DFT results

Formula & Space group & Method & Hyperbolic window width [eV] & Average interband dielectric loss factor ε″ over the 800–2500 nm band \\
\hline
Zr4BiSb & I4mm & r²SCAN & 0.00 & 32 \\